Cd4S2SeTe [Pmm2, orthorhombic] was studied in B3LYP (remark: doubtful: it includes the strain energy of another functional's geometry), where its energy relative to the P-4m2 ordering equals -2.904 meV per atom.